First-principles data

potassium tin oxide (K₂Sn₂O₃) [I2₁3], 119Sn Mössbauer spectroscopy / DFT-r2SCAN / Sn Mössbauer shift δ (w.r.t. CaSnO₃ or SnO₂) 2.24 mm/s / electric quadrupole splitting at the tin nucleus 1.81 mm/s / V_zz(Sn) -21.8 ×10²¹ V/m² / EFG asymmetry parameter η at the Sn site 0.00
intermetallic Mg₈Al [I4/mmm] / DFT-r2SCAN / single-crystal elastic constant C11 79.3 GPa / single-crystal elastic constant C12 20.3 GPa / single-crystal elastic constant C13 28.6 GPa / single-crystal elastic constant C33 70.5 GPa / single-crystal elastic constant C44 30.0 GPa / single-crystal elastic constant C66 18.4 GPa